Calculated properties

Compound & Space group & Case & Theory & Result \\
\hline
InAu$_{2}$Te$_{3}$ & Cc & calculated at 300 K & r2SCAN+rVV10 & upper cut-off frequency enclosing 50% of the integrated spectral thermal conductivity κ(ω) 15 cm⁻¹; upper cut-off frequency enclosing 90% of the integrated spectral thermal conductivity κ(ω) 48 cm⁻¹ \\
TiGe$_{2}$O$_{6}$ & C2/c & calculated at 600 K & r2SCAN meta-GGA & upper cut-off frequency enclosing 50% of the integrated spectral thermal conductivity κ(ω) 92 cm⁻¹; upper cut-off frequency enclosing 90% of the integrated spectral thermal conductivity κ(ω) 467 cm⁻¹ \\
TmPS & Pnma & calculated at 300 K & r2SCAN meta-GGA & upper cut-off frequency enclosing 50% of the integrated spectral thermal conductivity κ(ω) 71 cm⁻¹; upper cut-off frequency enclosing 90% of the integrated spectral thermal conductivity κ(ω) 163 cm⁻¹ \\
NdBO3 & Pnma & at 300 K & r2SCAN meta-GGA & upper cut-off frequency enclosing 50% of the integrated spectral thermal conductivity κ(ω) 68 cm⁻¹; upper cut-off frequency enclosing 90% of the integrated spectral thermal conductivity κ(ω) 237 cm⁻¹ \\
Sn$_{2}$Be$_{2}$AsP$_{3}$ & C2 & calculated at 600 K & r2SCAN meta-GGA & upper cut-off frequency enclosing 50% of the integrated spectral thermal conductivity κ(ω) 55 cm⁻¹; upper cut-off frequency enclosing 90% of the integrated spectral thermal conductivity κ(ω) 98 cm⁻¹ \\
NaGeNbO$_{5}$ & P2$_{1}$/c & calculated at 600 K & r2SCAN meta-GGA & upper cut-off frequency enclosing 50% of the integrated spectral thermal conductivity κ(ω) 59 cm⁻¹; upper cut-off frequency enclosing 90% of the integrated spectral thermal conductivity κ(ω) 395 cm⁻¹ \\
AuF & P2$_{1}$/m & calculated at 600 K & r2SCAN+rVV10 & upper cut-off frequency enclosing 50% of the integrated spectral thermal conductivity κ(ω) 62 cm⁻¹; upper cut-off frequency enclosing 90% of the integrated spectral thermal conductivity κ(ω) 158 cm⁻¹ \\
wurtzite-stannite ZnCu$_{2}$SiS$_{4}$ & - & calculated at 600 K & r2SCAN meta-GGA & upper cut-off frequency enclosing 50% of the integrated spectral thermal conductivity κ(ω) 40 cm⁻¹; upper cut-off frequency enclosing 90% of the integrated spectral thermal conductivity κ(ω) 64 cm⁻¹ \\
LaB$_{2}$O$_{4}$F & Pbca & calculated at 300 K & r2SCAN meta-GGA & upper cut-off frequency enclosing 90% of the integrated spectral thermal conductivity κ(ω) 832 cm⁻¹ \\
SrSi(BO3)2 & R-3 & at 600 K & r2SCAN meta-GGA & upper cut-off frequency enclosing 50% of the integrated spectral thermal conductivity κ(ω) 95 cm⁻¹; upper cut-off frequency enclosing 90% of the integrated spectral thermal conductivity κ(ω) 462 cm⁻¹ \\
Ru$_{2}$SrO$_{6}$ & P$\bar{3}$1m & calculated at 300 K & r2SCAN meta-GGA & upper cut-off frequency enclosing 50% of the integrated spectral thermal conductivity κ(ω) 74 cm⁻¹; upper cut-off frequency enclosing 90% of the integrated spectral thermal conductivity κ(ω) 216 cm⁻¹ \\
PdSiS$_{3}$ & C2/m & calculated at 600 K & r2SCAN+rVV10 & upper cut-off frequency enclosing 50% of the integrated spectral thermal conductivity κ(ω) 77 cm⁻¹; upper cut-off frequency enclosing 90% of the integrated spectral thermal conductivity κ(ω) 194 cm⁻¹ \\
AlTi$_{3}$C$_{4}$ & Pm$\bar{3}$m & calculated at 300 K & r2SCAN meta-GGA & upper cut-off frequency enclosing 50% of the integrated spectral thermal conductivity κ(ω) 155 cm⁻¹; upper cut-off frequency enclosing 90% of the integrated spectral thermal conductivity κ(ω) 316 cm⁻¹ \\
sinhalite (AlMgBO$_{4}$) & - & calculated at 300 K & r2SCAN meta-GGA & upper cut-off frequency enclosing 50% of the integrated spectral thermal conductivity κ(ω) 132 cm⁻¹; upper cut-off frequency enclosing 90% of the integrated spectral thermal conductivity κ(ω) 279 cm⁻¹ \\
DyCrTeO6 & P-31c & at 600 K & r2SCAN+U & upper cut-off frequency enclosing 50% of the integrated spectral thermal conductivity κ(ω) 71 cm⁻¹; upper cut-off frequency enclosing 90% of the integrated spectral thermal conductivity κ(ω) 260 cm⁻¹ \\
Ca$_{3}$AsP & P2$_{1}$/c & calculated at 300 K & r2SCAN+rVV10 & upper cut-off frequency enclosing 50% of the integrated spectral thermal conductivity κ(ω) 49 cm⁻¹; upper cut-off frequency enclosing 90% of the integrated spectral thermal conductivity κ(ω) 170 cm⁻¹ \\
MnGeO$_{4}$ & Cmmm & calculated at 300 K & r2SCAN+U & upper cut-off frequency enclosing 50% of the integrated spectral thermal conductivity κ(ω) 133 cm⁻¹; upper cut-off frequency enclosing 90% of the integrated spectral thermal conductivity κ(ω) 306 cm⁻¹ \\
Ge2P2S6 & P21/c & at 300 K & r2SCAN meta-GGA & upper cut-off frequency enclosing 50% of the integrated spectral thermal conductivity κ(ω) 34 cm⁻¹; upper cut-off frequency enclosing 90% of the integrated spectral thermal conductivity κ(ω) 98 cm⁻¹ \\
MgTiIrGa & F-43m & at 600 K & r2SCAN meta-GGA & upper cut-off frequency enclosing 50% of the integrated spectral thermal conductivity κ(ω) 56 cm⁻¹; upper cut-off frequency enclosing 90% of the integrated spectral thermal conductivity κ(ω) 137 cm⁻¹ \\
WTaRbO$_{6}$ & Ima2 & calculated at 300 K & r2SCAN meta-GGA & upper cut-off frequency enclosing 50% of the integrated spectral thermal conductivity κ(ω) 85 cm⁻¹; upper cut-off frequency enclosing 90% of the integrated spectral thermal conductivity κ(ω) 314 cm⁻¹ \\
VMg$_{2}$SbO$_{6}$ & R3 & calculated at 600 K & r2SCAN meta-GGA & upper cut-off frequency enclosing 50% of the integrated spectral thermal conductivity κ(ω) 87 cm⁻¹; upper cut-off frequency enclosing 90% of the integrated spectral thermal conductivity κ(ω) 225 cm⁻¹ \\
RhSnSbO6 & P42nm & at 600 K & r2SCAN meta-GGA & upper cut-off frequency enclosing 50% of the integrated spectral thermal conductivity κ(ω) 98 cm⁻¹; upper cut-off frequency enclosing 90% of the integrated spectral thermal conductivity κ(ω) 222 cm⁻¹ \\
BaNd2CoS5 & I4/mcm & at 600 K & r2SCAN meta-GGA & upper cut-off frequency enclosing 50% of the integrated spectral thermal conductivity κ(ω) 41 cm⁻¹; upper cut-off frequency enclosing 90% of the integrated spectral thermal conductivity κ(ω) 136 cm⁻¹ \\
kyawthuite (BiSbO$_{4}$) & C2/c & calculated at 600 K & r2SCAN meta-GGA & upper cut-off frequency enclosing 50% of the integrated spectral thermal conductivity κ(ω) 53 cm⁻¹; upper cut-off frequency enclosing 90% of the integrated spectral thermal conductivity κ(ω) 377 cm⁻¹ \\
Pr$_{3}$Sb$_{5}$O$_{12}$ & I$\bar{4}$3m & calculated at 300 K & r2SCAN meta-GGA & upper cut-off frequency enclosing 50% of the integrated spectral thermal conductivity κ(ω) 30 cm⁻¹; upper cut-off frequency enclosing 90% of the integrated spectral thermal conductivity κ(ω) 123 cm⁻¹ \\
CuMgS$_{2}$O$_{8}$ & P2$_{1}$/c & calculated at 600 K & r2SCAN meta-GGA & upper cut-off frequency enclosing 50% of the integrated spectral thermal conductivity κ(ω) 62 cm⁻¹; upper cut-off frequency enclosing 90% of the integrated spectral thermal conductivity κ(ω) 237 cm⁻¹ \\
Hf$_{3}$GeO$_{8}$ & P$\bar{4}$3m & calculated at 300 K & r2SCAN meta-GGA & upper cut-off frequency enclosing 50% of the integrated spectral thermal conductivity κ(ω) 63 cm⁻¹; upper cut-off frequency enclosing 90% of the integrated spectral thermal conductivity κ(ω) 258 cm⁻¹ \\
BeLuLa$_{3}$S$_{7}$ & P6$_{3}$ & calculated at 600 K & r2SCAN meta-GGA & upper cut-off frequency enclosing 50% of the integrated spectral thermal conductivity κ(ω) 34 cm⁻¹; upper cut-off frequency enclosing 90% of the integrated spectral thermal conductivity κ(ω) 113 cm⁻¹ \\
Sc$_{2}$S$_{3}$ & P$\bar{3}$m1 & calculated at 600 K & r2SCAN+rVV10 & upper cut-off frequency enclosing 50% of the integrated spectral thermal conductivity κ(ω) 63 cm⁻¹; upper cut-off frequency enclosing 90% of the integrated spectral thermal conductivity κ(ω) 164 cm⁻¹ \\
CoTeO3 & Pnma & at 600 K & r2SCAN+U & upper cut-off frequency enclosing 50% of the integrated spectral thermal conductivity κ(ω) 58 cm⁻¹; upper cut-off frequency enclosing 90% of the integrated spectral thermal conductivity κ(ω) 270 cm⁻¹ \\
MgLa$_{2}$S$_{4}$ & Pnma & calculated at 600 K & r2SCAN+rVV10 & upper cut-off frequency enclosing 50% of the integrated spectral thermal conductivity κ(ω) 33 cm⁻¹; upper cut-off frequency enclosing 90% of the integrated spectral thermal conductivity κ(ω) 103 cm⁻¹ \\
Y$_{2}$Se$_{2}$S & Cmcm & calculated at 300 K & r2SCAN meta-GGA & upper cut-off frequency enclosing 50% of the integrated spectral thermal conductivity κ(ω) 73 cm⁻¹; upper cut-off frequency enclosing 90% of the integrated spectral thermal conductivity κ(ω) 199 cm⁻¹ \\